The point defect As(i) in Zr3C2N (P-3m1, no. 164) was studied in r2SCAN, where its E_bind (single As interstitial) equals -8.88 eV, its volume occupied by a single inserted As atom equals 21.8 Å3 and its change in the cell's net magnetic moment due to a single arsenic interstitial equals 0.00 μB.